AgGaSr (No. 12); r2SCAN; interband ε2 (3 eV): 7.4; interband ε2 (5 eV): 4.5
PdPtY₂ (No. 11); r2SCAN; interband ε2 (3 eV): 11; interband ε2 (5 eV): 7.5
Cu₃Zn₅ (No. 65); r2SCAN; interband ε2 (3 eV): 16; interband ε2 (5 eV): 4.9